First-principles data

With r²SCAN+rVV10, we obtain for P4/mmm CoPt(101) on P63mc BeO(10-10) a shortest nearest-neighbor distance across the interface of 2.00 Å and an interface dipole (ID) of 0.99 eV.
Calculations on Eu1 Ge1 Li2 Se4 [I-42m] with DFT (r2SCAN) yield a maximum local magnetic moment of 6.90 μ_B, a magnetization of 0.00 T and an energy advantage of parallel spin alignment over the best alternative arrangement of -2 meV per magnetic atom.
Calculations on I2 Sn2 Te1 [R-3m] with r²SCAN+rVV10 yield a volume of 37.1 Å³/atom.
Calculations on Ba3NiTa2O9 [P-3m1] (at 600 K) with r²SCAN+U yield an a-axis lattice thermal conductivity of a single 100 nm grain of 2.8 W/(m·K), a single-grain lattice thermal conductivity κ_l (b axis, 100 nm grain) of 2.8 W/(m·K) and a lattice thermal conductivity κ_L of an individual 100 nm crystallite along the c axis of 2.3 W/(m·K).
With DFT (r2SCAN), we obtain for the (100) Au1 Cu4 Tb1 surface [F-43m] (top layer half a plane of Cu, then Tb) a work function φ of 3.66 eV.
Calculations on RhSc on amorphous ZrO2 with r²SCAN with HSE06 band edges (remark: a learned potential made the glass; doubtful) yield a Schottky barrier height for holes of 4.195 eV.
Calculations on a N substitutional on S (N_S) in Cu1 Na1 S3 Ti1 [Pnma] (4c (0.09, 0.25, 0.57)) with r²SCAN with HSE06 band edges yield an acceptor ionization energy (0/-) of 0.07 eV and a (0/-) defect level below the bottom of the conduction band of 0.89 eV.
With DFT (r2SCAN), we obtain for Co2 Ga1 Sb1 Ta2 [I-42d] a highest electromechanical coupling k² in the thickness-shear mode of 2.0 %, a maximum effective transverse piezoelectric stress constant of a clamped thin film of 0.85 C/m2 and a largest piezoelectric energy harvesting (PEH) figure of merit of 2.8 GPa.
Calculations on LaAgSi [I41md] with DFT (r2SCAN) yield a crystallographic density D_x of 6.379 g cm⁻³, a nearest-neighbor distance averaged over all atoms of 2.775 Å, a unit cell dimension a of 4.323 Å, a unit-cell parameter c of 15.31 Å and a mean distance between the silver site and the 3 closest atoms of 2.524 Å.
Calculations on N4 O12 Ti1 [P2_1/c] with r²SCAN+rVV10 yield an energy of the self-trapped electron level below the conduction band edge of 0.66 eV, an electron self-trapping energy of 0.31 eV and an E_CBM − E_level for an electron self-trapped on titanium of 0.66 eV.
With DFT (r2SCAN), we obtain for Ag3 In2 Mn1 [P-3m1] a magnetic moment per atom of 0.00 Bohr magnetons per atom.
Calculations on B2 P1 V5 [I4/mcm] with DFT (r2SCAN) yield a V 3d orbital occupancy per atom of 4.0, a DOS-weighted average of E − E_F over occupied V 3d states of -2.25 eV, a B 2p orbital occupancy per atom of 2.7, a DOS-weighted average of E − E_F over occupied B 2p states of -3.84 eV, a P 3p orbital occupancy per atom of 3.7 and a DOS-weighted average of E − E_F over occupied P 3p states of -5.17 eV.
With DFT (r2SCAN), we obtain for Nd1 Ni1 Si2 [Cmcm] a minimum Ni–Si interatomic distance of 2.30 Å and a minimum Nd–Si interatomic distance of 3.09 Å.
With hybrid DFT (HSE06), we obtain for Au1 Ge1 Zn1 [F-43m] a lowest ω_opt(Γ) (< 0 if imaginary) of 130.9 cm-1.
Calculations on cubic perovskite CsSnBr3 with r²SCAN+rVV10 yield a volume of 38.5 Å³/atom.
Calculations on the (111) Cu1 La8 Li3 Nb4 O24 surface [P-1] with DFT (r2SCAN) (remark: may be polar) yield a specific surface energy of 0.89 J/m^2.
With vdW-DF3-opt2, we obtain for Ir1 Ti5 [P4/mmm] a heat of formation of -0.32 eV/atom.
Calculations on Au1 Br2 Cs3 [I4/mmm] (fixed Cs3AuI2 cell) with DFT (r2SCAN) yield a lowest ω_opt(Γ) (< 0 if imaginary) of 20.40 cm-1.
Calculations on Al2 Ba1 Mg1 Si1 [Imm2] with DFT (r2SCAN) yield a density of states at the Fermi energy of 0.23 per eV per atom.
With DFT (r2SCAN), we obtain for Mo2Rh5Pt2 [C2/m] a mean atoms-in-molecules (AIM) basin volume for Mo of 12.6 Å3, a mean atoms-in-molecules (AIM) basin volume for Rh of 14.4 Å3 and a mean atoms-in-molecules (AIM) basin volume for Pt of 16.3 Å3.
Calculations on B6 N1 P5 [Pmm2] with B3PW91 yield a theoretical energy band gap of 2.24 eV.
With r²SCAN+rVV10, we obtain for C13H14BrNO3S [P-1] a hole effective mass m_h* at 29° from the b* axis of 3.1 m_e, a hole effective mass along a direction 6° from [11−1] of 6.6 m_e and a hole effective mass m_h* at 17° from the (100) normal of 49 m_e.
Calculations on the (0001) Sb4 Se5 Te1 surface [R-3m] with r²SCAN+rVV10 yield a specific surface energy of 0.16 J/m^2.
Calculations on Na3OsO4(OH)2 [P21/m] with hybrid DFT (HSE06) yield a theoretical energy band gap of 2.20 eV.